According to r²SCAN+rVV10, C26H34I2N6Ni in P-1 has a nearest neighbours (H–C) of 1.08 Å, a nearest neighbours (N–N) of 1.31 Å, a nearest neighbours (N–C) of 1.36 Å, a nearest neighbours (C–C) of 1.39 Å, a nearest neighbours (Ni–C) of 1.89 Å and a nearest neighbours (Ni–I) of 2.50 Å.
According to r2SCAN meta-GGA, BaSi2SrZn2 in P-3m1 has an interband ε2 (0.5 eV) of 10, an interband ε2 (0.75 eV) of 10, an interband ε2 (1 eV) of 7.0, an interband ε2 (1.25 eV) of 11, an interband ε2 (1.5 eV) of 18 and an interband ε2 (2 eV) of 15.
At the r2SCAN meta-GGA level, Be2MgP2 in P-3m1 (calculated at 600 K) shows a frequency below which heat is carried in 100 nm grains (50%) of 157 cm-1 and a frequency below which heat is carried in 100 nm grains (90%) of 296 cm-1.
At the r²SCAN+U level, O32Ti7V16W in I-42m shows a density of 4.92 g/cm³ and an energy above competing phases of 58 meV/atom.
At the HSE06 + SOC level, electrons in In2SeS2 in I41md shows a Seebeck coefficient at 900 K (doping 1e+18 per cm³) of -475 μV/K, a Seebeck coefficient at 900 K (doping 1e+19 per cm³) of -281 μV/K and a Seebeck coefficient at 900 K (doping 1e+20 per cm³) of -114 μV/K.
According to r²SCAN+rVV10, melt-quenched amorphous In0.64Si0.2Zn0.16O1.52 (remark: a learned potential made the glass) has a density of 5.89 g/cm³.
According to r2SCAN meta-GGA, TlGeClF6 in P1 has a nearest neighbours (Ge–F) of 1.72 Å, a nearest neighbours (Tl–F) of 2.25 Å and a nearest neighbours (Tl–Cl) of 2.50 Å.
According to optB86b-vdW, NaYbS2 in R-3m has a formation energy of -1.7 eV per atom.